When ZnSiO3 (space group R32) is calculated with MACE-MPA-0 (machine-learned potential), the unit-cell volume (hexagonal axes) is 275.4 Å³, the number of formula units Z is 6 and the volume per atom is 9.179 Å³.
When VTiCN (space group R3m) is calculated with PET-OMat-S (machine-learned potential), the volume of the unit cell (hexagonal axes, 12 atoms) is 112.9 Å³.
When ScMgAu₂ (space group P4/mmm, No. 123) is calculated with DFT-PBEsol, the unit cell volume is 72.81 Å³ and the number of atoms in the cell is 4.
When La2Rh3Al (space group R-3m) is calculated with DFT-r2SCAN, the cell volume V (hexagonal axes, Z = 3) is 345.0 Å³.
When Rh₃Co₃Ru₂ (space group P2/m, No. 10) is calculated with DFT-PBEsol, the unit-cell volume is 98.27 Å³ and the number of formula units Z is 1.
We ran SevenNet-l3i5 (machine-learned potential) on rhombohedral NiF₃ (space group R3̄c, No. 167) and found that its cell volume (hexagonal axes) is 280.4 Å³, its number of formula units Z is 6 and its volume per atom is 11.68 Å³.
We ran DFT (LDA) on tetragonal rutile SnO₂ and found that its unit-cell volume (Z = 2) is 70.49 Å³.
We ran DFT-r2SCAN on VZnAl₂ (space group I4̄m2, No. 119) and found that its conventional cell volume is 114.6 Å³ and its number of formula units Z is 2.
When Sc₃AlN₄ (space group C2/m, No. 12) is calculated with DFT (LDA), the unit cell volume is 163.6 Å³ and the number of atoms in the cell is 16.
When ZnSeO₄ (space group Cmcm, No. 63) is calculated with DFT-PBE, the unit cell volume is 310.7 Å³ and the number of formula units Z is 4.
We ran r2SCAN+U on NiFe₂SiO₆ (space group P1̄, No. 2) and found that its volume of the unit cell (Z = 2) is 210.4 Å³.
We ran SevenNet-l3i5 (machine-learned potential) on Ga₅AlP₅N (space group Cm, No. 8) and found that its unit cell volume is 453.1 Å³ and its number of formula units Z is 2.
When SrO2 (space group Cmcm) is calculated with DFT-r2SCAN, the unit-cell volume is 208.5 Å³ and the number of formula units Z is 4.
When CsPrS2 (space group R-3m) is calculated with DFT-r2SCAN, the volume of the unit cell (hexagonal axes) is 383.8 Å³ and the number of atoms in the cell is 12.
We ran DFT-r2SCAN on HfPd2Si2 (space group I4/mmm) and found that its unit-cell volume is 156.1 Å³ and its number of atoms in the cell is 10.
We ran DFT-PBEsol on Sn₂PbSi₅ (space group Cm, No. 8) and found that its unit cell volume (Z = 2) is 407.3 Å³ and its volume per atom is 25.46 Å³.
We ran B3LYP on H-phase Ti₂AlN and found that its volume of the unit cell is 105.5 Å³ and its number of atoms in the cell is 8.
We ran DFT-r2SCAN on Nd₂PdPb (space group Pnma, No. 62) and found that its cell volume V (Z = 4) is 452.8 Å³.
We ran DFT-HSE06 on Li2Ba2AsBi (space group Pmma) and found that its unit cell volume is 363.1 Å³ and its number of formula units Z is 2.
We ran DFT-PBEsol on Ti₆Co₅Pd (space group Immm, No. 71) and found that its volume of the unit cell (24 atoms) is 315.9 Å³.
When Au₂CdSiS₃Se (space group Cm, No. 8) is calculated with DFT-HSE06, the cell volume is 372.2 Å³ and the number of formula units Z is 2.
We ran PET-MAD-S 1.6+D3(BJ) (machine-learned potential) on zinc blende MgS and found that its volume of the unit cell is 178.7 Å³ and its number of atoms in the cell is 8.
When Sr₂PtB₁₀ (space group Pbam, No. 55) is calculated with DFT-r2SCAN, the conventional cell volume (26 atoms) is 286.3 Å³.
We ran r2SCAN+rVV10 on CuGa₃As₂Te₂ (space group P4̄m2, No. 115) and found that its unit-cell volume (8 atoms) is 197.0 Å³.